Within DFT (r2SCAN), Y2NiRh3 (space group R-3m, no. 166) is found to have a mean Bader basin volume (Y) of 14.5 Å³, a mean Bader basin volume (Ni) of 14.2 Å³ and a mean Bader basin volume (Rh) of 19.4 Å³.
ordered ScAs0.8P0.2 (space group I4/m, no. 87) was studied in DFT (r2SCAN), where its mean Bader basin volume (Sc) equals 10.9 Å³, its mean Bader basin volume (As) equals 29.6 Å³ and its mean Bader basin volume (P) equals 28.4 Å³.